half-Heusler CoNbSb by DFT (PBEsol) => electronic DOS in a window of about ±0.2 eV centered on the Fermi energy 1.532 states/eV per atom, average Fermi velocity 2.101 10⁵ m/s, unscreened plasma energy averaged over polarisation directions 3.868 eV, orientation-averaged ρλ product 9.358 10⁻¹⁶ Ω m²
tetragonal TiRhCu<sub>2</sub> (I4/mmm, #139), -1.5% uniaxial strain along [100] by BLYP => electronic DOS in a window of about ±0.2 eV centered on the Fermi energy 0.474 states/eV per atom, average Fermi velocity 3.513 10⁵ m/s, total energy per atom referenced to zero strain 0.877 meV per atom, uniaxial normal stress (compression negative) -1.347 GPa